Computed values

* Er7Ni2Te2 [Imm2], (013) surface, no spin: r2SCAN+rVV10 surface energy γ 1.12 J m⁻²
* Y4ScAs5 [I4/m]: r²SCAN elastic stiffness constant C16 16.6 GPa
* SrHfSi2O7 [C2]: r²SCAN elastic stiffness constant C44 91.8 GPa, elastic stiffness constant C55 98.6 GPa, elastic stiffness constant C66 55.5 GPa, elastic stiffness constant C15 -14.0 GPa, elastic stiffness constant C25 47.6 GPa, elastic stiffness constant C35 22.7 GPa
* EuIn2O4 [C2/m]: GGA-PBEsol theoretical density 6.898 g/cm3, mean distance to the closest neighbouring atom 2.143 Å, average distance from Eu to its 6 nearest neighbors 2.409 Å
* Rb4SnO4(110) surface [P2_12_12_1]: r²SCAN valence band maximum below the vacuum level 3.18 eV
* ZrNi4Rh [F-43m]: r²SCAN Im ε_inter at ħω = 3 eV 16, Im ε_inter at ħω = 5 eV 9.3
* Li6Be3Si2Ge [Imm2]: r²SCAN compression modulus 64 GPa
* RhPtSb2 [P-3m1]: r²SCAN a-axis resistivity at 300 K 19 micro-ohm cm, ρ (I ∥ c) at 300 K 27 micro-ohm cm
* La2MgPdO6 [R-3]: r²SCAN ΔE_hull 7 meV/atom, energy of cohesion 5.77 eV/atom, theoretical density 6.84 g/cm3
* Na2YF6 [P-62m]: r²SCAN width of the hyperbolic frequency range 0.00 eV, mean interband ε″ (800–2500 nm) 4.4
* Ag2MgF8(010) surface [P2_1/c], F termination above a half layer of F, AgF, a half layer of F and Mg: r²SCAN surface energy γ 0.31 J m⁻²
* Y3Ni6Ge2 [Im-3m]: r²SCAN real permittivity ε′ at 633 nm -9.7, imaginary part of the dielectric function at 633 nm 26